Within DFT-r2SCAN, the (102) surface of SrNiN [P42/mmc] is found to have an E_surf of 1.16 J/m^2.
Within MACE-MPA-0 (machine-learned potential), rhombohedral ScZnInO₄(112̄0) [R3m, rhombohedral] (6.8 Å film) is found to have an E_surf of 0.98 J/m^2.
Within revPBE, CsCl-type LiPd(110) (10.4 Å film) is found to have an E_surf of 0.85 J/m^2.
Within r2SCAN+rVV10, the (110) surface of HfBe [Pm-3m] is found to have an E_surf of 2.65 J/m^2.